Simulation summary

crystal; space group; case; method; remark; result
ordered BeTe0.5Se0.5; #122; holes; r2SCAN with spin–orbit coupling; -; "Seebeck coefficient α for a doping density of 1e+18/cm³ at 600 K 577 uV/K; Seebeck coefficient α for a doping density of 1e+19/cm³ at 600 K 381 uV/K; Seebeck coefficient α for a doping density of 1e+20/cm³ at 600 K 199 uV/K; Seebeck coefficient α for a doping density of 1e+21/cm³ at 600 K 74 uV/K"
InZn2Au5; #65; -; DFT-r2SCAN; -; "first-neighbor distance r(Au–Zn) 2.61 angstrom; first-neighbor distance r(Au–In) 2.85 angstrom"
AlGa3BP5; #160; -1.5% [11-20] uniaxial strain; DFT-r2SCAN; -; calculated band gap 1.0 eV
CdMgSi2P4; #82; bismuth replacing cadmium (Bi_Cd), on 1 of 4 sublattice sites; optPBE-vdW; -; ΔE_sub 2.3 eV
Rb2KWO3F3; Fmm2; -; DFT-r2SCAN; -; energy spacing of the two uppermost valence bands 0.29 eV
TaNb6Pd; I4/mmm; -; DFT-r2SCAN; -; "rigidity modulus 57.8 GPa; modulus of elasticity 157 GPa; Poisson's ratio σ 0.36; volumetric mass density 9.96 g/cm^3; bulk modulus 186 GPa; elastic anisotropy (universal index) 0.08"
La3Ga2; I4/mmm; +1.5% biaxial strain in the (001) plane; DFT-PBEsol; -; lowest zone-center optical phonon frequency (negative if imaginary) 42.78 cm^-1
ScRbTe2; #166; -0.5% [1-100] uniaxial strain; DFT-r2SCAN; -; "lowest zone-center optical phonon frequency (negative if imaginary) 67.60 cm^-1; orientationally averaged electronic relative permittivity εr,∞ 6.899; n∞ (orientational average) 2.627"
m-hafnia; -; nitrogen interstitial (N_i), at the chemical potential limit most favorable to the defect; r2SCAN with HSE06 band edges; further charges may be stable; "defect formation energy at the valence band maximum (q = +2) 1.52 eV; defect formation energy at the valence band maximum (q = +1) 3.31 eV; defect formation energy at the valence band maximum (q = 0) 5.68 eV; defect formation energy at the valence band maximum (q = -1) 8.12 eV; defect formation energy at the valence band maximum (q = -2) 12.35 eV"
Au5Ag4; #139; -; DFT-r2SCAN; -; "average Bader volume per Ag atom 16.3 Å^3; average Bader volume per Au atom 18.5 Å^3"
La2O2Te(103)/KNbO3(010) junction; -; -; r2SCAN+rVV10; -; "separation work 1.05 J m-2; minimum distance across the interface d_min 2.06 angstrom; interface dipole -0.65 eV"
Sn2Ga3RhSc3; #189; -; DFT-r2SCAN; -; bulk resistivity times mean free path along the axis where the product is largest 30.6 ×10⁻¹⁶ Ω m²